Cs2SiP2 (Ibam), electron carriers by r2SCAN with spin–orbit coupling -> absolute Seebeck coefficient S(T = 300 K) at doping level N = 1e+18 cm⁻³ -615 uV/K, absolute Seebeck coefficient S(T = 300 K) at doping level N = 1e+19 cm⁻³ -417 uV/K, absolute Seebeck coefficient S(T = 300 K) at doping level N = 1e+20 cm⁻³ -226 uV/K, absolute Seebeck coefficient S(T = 300 K) at doping level N = 1e+21 cm⁻³ -77 uV/K